{"formula": "PdInAu2Sn2", "sg": "#160", "xc": "MACE-MPA-0 (machine-learned potential)", "softest optical mode frequency at q = 0 (negative if unstable) [cm^-1]": 25.13}
{"formula": "SrLa7", "sg": "#225", "xc": "r2SCAN meta-GGA", "La 5d partial density of states at the Fermi level per eV per La atom": 1.22, "La 4f partial density of states at the Fermi level per eV per La atom": 0.12, "Sr 4d partial density of states at the Fermi level per eV per Sr atom": 0.51}
{"formula": "Zn3InAlSe6", "sg": "#146", "case": "conduction electrons", "xc": "HSE06+SOC", "S at carrier concentration 1e+18 cm⁻³ and T = 600 K [μV K⁻¹]": -366, "S at carrier concentration 1e+19 cm⁻³ and T = 600 K [μV K⁻¹]": -181, "S at carrier concentration 1e+20 cm⁻³ and T = 600 K [μV K⁻¹]": -57}
{"formula": "Ti8VGe2", "sg": "C2/m", "xc": "r2SCAN meta-GGA", "second-order elastic constant C44 [GPa]": 72.6, "second-order elastic constant C55 [GPa]": 39.1, "second-order elastic constant C66 [GPa]": 67.2, "second-order elastic constant C15 [GPa]": -6.2, "second-order elastic constant C25 [GPa]": 8.9, "second-order elastic constant C35 [GPa]": -6.1}
{"formula": "BaCoZnGa2", "sg": "P4/mmm", "xc": "r2SCAN meta-GGA", "magnitude of CQ(Co) [MHz]": 18.7, "maximum cobalt nuclear quadrupole resonance (NQR) frequency [MHz]": 4.00, "electric field gradient Vzz at Zn [×10²¹ V/m²]": -11.7, "EFG asymmetry parameter η at the Zn site": 0.00, "magnitude of CQ(Zn) [MHz]": 34.5, "maximum zinc nuclear quadrupole resonance (NQR) frequency [MHz]": 10.3}
{"formula": "Pb2HgS2I2", "sg": "C2/m", "xc": "r²SCAN+rVV10", "valence-band separation Ev1 − Ev2 [eV]": 0.07}
{"formula": "LaRuIrGa2", "sg": "I-4m2", "case": "(100) surface, 6.5 Å film", "xc": "DFT (PBEsol)", "density of states within about 0.2 eV of the Fermi energy [states/eV per atom]": 0.709}
{"formula": "Sr2LaFeO6", "sg": "#225", "xc": "HSE06 hybrid DFT", "remark": "not the ground state", "V/N [A^3/atom]": 14}
{"formula": "Fe2OF3", "sg": "#31", "xc": "r²SCAN+U", "electron effective mass [m₀]": 19.00}
{"formula": "K2CeSe3", "sg": "#12", "xc": "HSE06 hybrid DFT", "calculated smallest direct band-gap energy Eg,dir [eV]": 2.08, "calculated band gap with SOC [eV]": 1.96}
{"formula": "BaAg2Zn3", "sg": "#63", "xc": "r2SCAN meta-GGA", "electric field gradient Vzz at Ba [×10²¹ V/m²]": -5.59, "EFG asymmetry parameter η at the Ba site": 0.30, "magnitude of CQ(Ba) [MHz]": 31.9, "maximum barium nuclear quadrupole resonance (NQR) frequency [MHz]": 16.2, "electric field gradient Vzz at Ag [×10²¹ V/m²]": -4.69, "EFG asymmetry parameter η at the Ag site": 0.60}
{"formula": "ScZr2Fe", "sg": "Immm", "xc": "r2SCAN meta-GGA", "second-order elastic constant C11 [GPa]": 173, "second-order elastic constant C12 [GPa]": 47.4, "second-order elastic constant C13 [GPa]": 60.7, "second-order elastic constant C22 [GPa]": 162, "second-order elastic constant C23 [GPa]": 50.8, "second-order elastic constant C33 [GPa]": 156}
{"formula": "tetragonal HfO2 (100) on a trigonal SiO2 (10-10) substrate", "xc": "r²SCAN+rVV10", "shortest interfacial contact distance [Å]": 1.64}
{"formula": "SiSe2 (silicon(IV) selenide)", "sg": "#14", "case": "F(Se) defect, site 4e at 0.28 0.03 0.62", "xc": "r²SCAN+rVV10 with HSE06 band edges", "(+1/-1) level relative to the valence band maximum [eV]": 1.85, "(+1/-1) level's depth below the conduction band minimum [eV]": 1.23}
{"formula": "Hf4Bi2AsP", "sg": "#164", "xc": "r2SCAN meta-GGA", "average QTAIM charge of Hf [e]": 1.57, "average QTAIM charge of Bi [e]": -1.21, "average QTAIM charge of As [e]": -1.86, "average QTAIM charge of P [e]": -2.01}
{"formula": "P63/mmc NiSb(10-10) on Cm ScAl3N4(010) [wurtzite (11-20)]", "xc": "r²SCAN+rVV10", "remark": "this method failed a lab check: work of separation", "work of separation [J/m^2]": 0.71}
{"formula": "Nb4N5", "sg": "I4/m", "xc": "r2SCAN meta-GGA", "volume-specific absorption cross-section σ_abs/V of a small sphere in H₂O (400–700 nm) [μm²/μm³]": 25, "volume-specific absorption cross-section σ_abs/V of a small sphere in H₂O (700–1350 nm) [μm²/μm³]": 3.0}
{"formula": "half-Heusler niobium iron antimonide", "xc": "r²SCAN+SOC", "remark": "The undoped crystal's own electrons and holes change the coefficient by 10 μV/K or more up to 10¹⁸ per cm³ at 600 K and up to 10¹⁹ at 900 K, and the second set's often at heavier doping and lower temperature too. Those values, of which some even have their sign reversed, hang on the gap, and on giving electrons and holes the same relaxation time. HSE06 gives these bands a gap of 1.25 eV", "Seebeck coefficient S (undoped, DOS scattering, 600 K) [μV K⁻¹]": -621, "Seebeck coefficient S (undoped, DOS scattering, 900 K) [μV K⁻¹]": -419}
{"formula": "tausonite (strontium titanium trioxide)", "case": "Cu(Sr) defect, in the growth that favours it most", "xc": "r²SCAN with HSE06 band edges", "remark": "The perfect crystal gains by a distortion that a defect or a carrier set off in another calculation, so it is probably unstable at 0 K, and these numbers are for the undistorted form", "formation energy with the Fermi level at midgap [eV]": 1.30}
{"formula": "Ca3Pd4Sn7", "sg": "C2/m", "xc": "r2SCAN meta-GGA", "calculated energy gap [eV]": 0.0}
{"formula": "Mg2NiAg", "sg": "#225", "xc": "r²SCAN-L", "V/N [A^3/atom]": 16}
{"formula": "AgZn2Al", "sg": "#25", "xc": "r2SCAN meta-GGA", "worst-axis resistivity scaling figure of merit ρ0 × λ [×10⁻¹⁶ Ω m²]": 12.6}
{"formula": "CaIr2P", "sg": "#141", "xc": "r2SCAN meta-GGA", "closest Ir–P contact distance [Å]": 2.23, "closest Ca–Ir contact distance [Å]": 2.99}
{"formula": "Cs2CuF4", "sg": "Cmce", "xc": "r²SCAN+U", "energy above the convex hull [meV per atom]": 0.0, "crystal density [g/cm³]": 4.95}